DFT results

| formula | space group | system | observed | theory | ΔEf [eV/atom] |
|---|---|---|---|---|---|
| zinc-blende CdSe | F-43m | - | CdSe (α, P63mc): formation enthalpy = -141.9 kJ/mol (298.15 K, from vapour pressure at 813-1013 K, Knudsen effusion) | PET-OMAD-S (machine-learned potential) | -0.6 |
| InGa3As4 | I-42m | - | - | r2SCAN | -0.4 |
| Sc3OsBe3Si2 | P-62m | - | - | r2SCAN | -0.4 |
| LiMnCrCl6 | P312 | - | - | r2SCAN | -1.7 |
| Na3Fe5Mo2O10 | P-1 | - | - | r2SCAN+U | -1.7 |
| Cr3Al2Si4 | C2 | - | - | r2SCAN | -0.2 |
| Ca2La3Sb3As | P6_3/mcm | - | - | r2SCAN | -1.4 |
| LiMoF4 | Pbcn | - | - | r2SCAN+U | -2.9 |
| Na2Hg3PbBi4 | P4/mmm | - | - | PBEsol | -0.1 |
| TiHfCAs | P4/mmm | - | - | r2SCAN | -0.5 |
| double perovskite lanthanum nickel manganite | P2_1/c | - | - | r2SCAN+U | -2.8 |
| Sr2NiIrO6 | C2/m | - | - | PBE+U | -2.0 |
| HfGeZr2O8 | P1 | 1/1 superlattice | - | PBE | -3.0 |
| CaMnF5 | C2/c | - | - | PBE | -3.1 |
| WReSb | F-43m | - | - | r2SCAN | 0.3 |
| TiRhAl2 | P4/mmm | - | - | PW91 | -0.6 |
| BeZnS2 | P3m1 | - | - | PBEsol | -0.9 |
| CaPt2B | P6222 | - | - | PBE | -0.8 |
| fluorite-type SnO2 | Fm-3m | - | SnO2 (rutile, P42/mnm): formation enthalpy = -138.8 kcal/mol | BLYP | -1.4 |
| CsBi2F7 | P6_3/mmc | - | - | PBE | -2.5 |
| Ir5Zn2SiB2 | P4/mbm | - | - | r2SCAN | -0.4 |
| CoOs3Al4 | Im-3m | - | - | LDA | -0.4 |
| vanadium monoxide | P6_3/mmc | - | VO (face-centred cubic, Fm-3m): formation enthalpy = -431.8 kJ/mol (298 K) | PBE+U | -2.0 |
| GdMoO4 | P2/c | - | - | PBE | -2.6 |